Calculated properties

PBE predicts that w-BN in P6_3mc, No. 186 has a lowest q = 0 optical phonon frequency ν_opt (minus sign if imaginary) of 472.7 cm⁻¹, a directionally averaged linear coefficient of thermal expansion (CTE) at room temperature of 1.825 ppm/°C, an in-plane (⊥ c) coefficient of linear thermal expansion at room temperature of 1.799 ppm/°C, a linear thermal expansivity along c at room temperature of 1.877 ppm/°C, a Gruneisen gamma at room temperature of 0.875 and a C_P(T = 300 K) of 16.708 J/(mol K). Experiment gives it a linear thermal expansion coefficient of 2.7 10⁻⁶/K (wurtzite (w-BN)), a linear thermal expansion coefficient of 2.3 10⁻⁶/K (wurtzite, in the basal plane, 300 K), a linear thermal expansion coefficient of 2.7 10⁻⁶/K (wurtzite, along c, 300 K) and a heat capacity of 16.51 J/(mol K) (w-BN (wurtzite), 300 K).